Computed values

PBEsol predicts that SrBaHf2O6 (P4/mmm) has a conventional cell volume (10 atoms) of 139.9 Å³.

r2SCAN+rVV10 predicts that Cs6SiS4 (P63mc) has a conventional cell volume of 835.3 Å³ and a number of atoms in the cell of 22.

AM05 gives Au1 Ni3 (Pm-3m) a conventional cell volume (Z = 1) of 47.93 Å³.

r2SCAN gives B5 O1 Ti4 (Cmcm) a conventional cell volume of 364.4 Å³, a number of formula units Z of 4 and a volume per atom of 9.110 Å³.

PBEsol gives Ge1 Pt2 Si1 Ti2 (P-4m2) a conventional cell volume of 101.6 Å³, a number of atoms in the cell of 6 and a volume per atom of 16.93 Å³.

PET-OMat-S (machine-learned potential) gives Ga1 N3 Sc1 Y1 (Imm2) a conventional cell volume (12 atoms) of 146.2 Å³ and a volume per atom of 12.18 Å³.

rSCAN gives Ag1 Al3 Ti2 (P3m1) a conventional cell volume (6 atoms) of 99.90 Å³.

r2SCAN+SOC gives S1 Se3 Te2 Y4 (C2) a conventional cell volume (20 atoms) of 634.8 Å³.

LDA predicts that Mg4 S5 Zn1 (R3m) has a conventional cell volume (hexagonal axes) of 648.6 Å³, a number of atoms in the cell of 30 and a volume per atom of 21.62 Å³.

PBE+D3 gives S1 Te1 Zn2 (P-4m2) a conventional cell volume (4 atoms) of 94.97 Å³ and a volume per atom of 23.74 Å³.

PET-OMat-S (machine-learned potential) gives Ir1 Pt4 (I4/m) a conventional cell volume (Z = 2) of 153.9 Å³.

r2SCAN+rVV10 gives CuSn (P-6m2) a conventional cell volume of 39.80 Å³ and a number of atoms in the cell of 2.

PBEsol gives SnGeSe2 (P4/mmm) a conventional cell volume of 96.20 Å³, a number of atoms in the cell of 4 and a volume per atom of 24.05 Å³.

r2SCAN gives F2 O3 Ti2 (Immm) a conventional cell volume (28 atoms) of 357.0 Å³ and a volume per atom of 12.75 Å³.

LDA predicts that Bi2 Mg1 Te4 (R-3m) has a conventional cell volume (hexagonal axes, Z = 3) of 653.9 Å³.

r2SCAN+rVV10 predicts that I8 Na6 Pd1 (C2/m) has a conventional cell volume of 1016 Å³ and a number of formula units Z of 2.

vdW-DF-cx predicts that B3 Cd4 Lu1 O10 (Cm) has a conventional cell volume (Z = 2) of 421.2 Å³ and a volume per atom of 11.70 Å³.

r2SCAN predicts that Al3BC3 (P63cm) has a conventional cell volume of 478.0 Å³ and a number of formula units Z of 6.

r2SCAN+U gives Li1 Mo2 O4 (P21) a conventional cell volume (14 atoms) of 161.8 Å³.

PBE predicts that Ce3Ta2Si3 (P63/mcm) has a conventional cell volume of 325.1 Å³, a number of formula units Z of 2 and a volume per atom of 20.32 Å³.

PET-OMAD-S (machine-learned potential) gives rock-salt YS (Fm-3m) a conventional cell volume (8 atoms) of 162.6 Å³.

PBEsol gives Mg1 O4 Zn3 (R-3m) a conventional cell volume (hexagonal axes) of 231.6 Å³ and a number of formula units Z of 3.

r2SCAN gives zinc-blende InP (F-43m) a conventional cell volume of 205.7 Å³ and a number of formula units Z of 4.

PBEsol predicts that Al3 As6 Bi1 Ga2 (P3m1) has a conventional cell volume (12 atoms) of 295.4 Å³.

HSE06 predicts that Hf1 P1 Ti1 (P-62m) has a conventional cell volume (9 atoms) of 142.9 Å³.

SevenNet-l3i5 (machine-learned potential) gives La2 O2 Sb1 (I4/mmm) a conventional cell volume of 231.6 Å³, a number of atoms in the cell of 10 and a volume per atom of 23.16 Å³.

EAM (force field) gives Ta1 W6 (Fmmm) a conventional cell volume of 450.8 Å³ and a number of formula units Z of 4.

r2SCAN predicts that Ba1 Co2 Ga2 (I4/mmm) has a conventional cell volume (Z = 2) of 207.7 Å³.

r2SCAN predicts that S1 Se1 Zr4 (C2/m) has a conventional cell volume of 508.8 Å³ and a number of atoms in the cell of 24.

rMS-RPBEl predicts that Ti2WAl (P4/mmm) has a conventional cell volume of 64.79 Å³ and a number of formula units Z of 1.

SevenNet-l3i5 (machine-learned potential) gives CaNiGa2 (Cmcm) a conventional cell volume (Z = 4) of 292.2 Å³.

PBEsol predicts that Al1 C1 Ti2 (R3m) has a conventional cell volume (hexagonal axes, Z = 3) of 163.5 Å³ and a volume per atom of 13.63 Å³.